Simulation summary

HSE06 gives Cu4TiTeS3 in Cm a volume of the unit cell (18 atoms) of 346.6 Å³. HSEsol gives cubic Sc2O3 in Ia-3 a conventional cell volume of 927.2 Å³, a number of atoms in the cell of 80 and a volume per atom of 11.59 Å³. r²SCAN gives KAuF4 (potassium tetrafluoroaurate) in #140 a volume of the conventional unit cell of 408.2 Å³ and a number of formula units Z of 4. r²SCAN+D4 predicts that As1 Bi1 O3 in #14 has a cell volume V (Z = 4) of 324.2 Å³. r²SCAN gives Au1 Ca3 in #62 a unit cell volume (16 atoms) of 527.0 Å³. PBE+D3(BJ) predicts that Ag1 Ge1 Na1 S3 in #4 has a cell volume (Z = 2) of 283.9 Å³. PBEsol predicts that In1 N2 Sc1 in #156 has a cell volume V of 231.6 Å³ and a number of formula units Z of 4. rVV10 predicts that Sc4O4IBr3 in Cm has a cell volume of 500.9 Å³ and a number of atoms in the cell of 24. PBE predicts that Bi3 Ca1 K2 in #194 has a unit cell volume of 436.2 Å³, a number of formula units Z of 2 and a volume per atom of 36.35 Å³. SOGGA11 gives Y6CoBiSb in P-6 a unit cell volume of 257.2 Å³, a number of formula units Z of 1 and a volume per atom of 28.58 Å³. PBE gives orthorhombic LaYO3 in Pnma a cell volume V of 309.3 Å³ and a number of formula units Z of 4. PET-OMAD-S (machine-learned potential) predicts that ZrTiIr4 in F-43m has a volume of the conventional unit cell (24 atoms) of 385.0 Å³ and a volume per atom of 16.04 Å³. PBE gives Nb2C (diniobium carbide) in #164 a cell volume V of 42.54 Å³ and a number of formula units Z of 1. r²SCAN+rVV10 predicts that Ag4 S3 Zn1 in #166 has a cell volume (hexagonal axes) of 444.7 Å³ and a number of atoms in the cell of 24. r²SCAN+U gives Hf1 La1 Mn1 O5 in #4 a cell volume of 424.6 Å³ and a number of formula units Z of 4. r²SCAN predicts that Cr5 Ge1 V6 in #71 has a unit cell volume (24 atoms) of 308.6 Å³ and a volume per atom of 12.86 Å³. r²SCAN+D3(BJ) gives ordered Zr0.5Ti0.5SeS2 in #6 a unit-cell volume of 164.9 Å³ and a number of atoms in the cell of 8. PBE+D3 gives zinc-blende GaAs in F-43m a cell volume of 186.7 Å³, a number of atoms in the cell of 8 and a volume per atom of 23.34 Å³. r²SCAN gives C2 F2 Sb1 Sc4 in #194 a volume of the conventional unit cell of 263.9 Å³ and a number of formula units Z of 2. HSE06 predicts that In2GaAlP4 in Pm has a unit cell volume of 184.0 Å³ and a number of atoms in the cell of 8. r²SCAN predicts that Al5 Co4 Si1 in #12 has a volume of the conventional unit cell of 260.0 Å³ and a number of atoms in the cell of 20. r²SCANh gives Au1 Mn11 Se12 in #12 a cell volume of 969.6 Å³, a number of atoms in the cell of 48 and a volume per atom of 20.20 Å³. PBEsol gives Y2B in R-3m a unit-cell volume (hexagonal axes, Z = 3) of 217.7 Å³ and a volume per atom of 24.19 Å³. PBEsol gives Ag2 In2 Se3 Te1 in #5 a volume of the unit cell of 458.1 Å³, a number of formula units Z of 2 and a volume per atom of 28.63 Å³.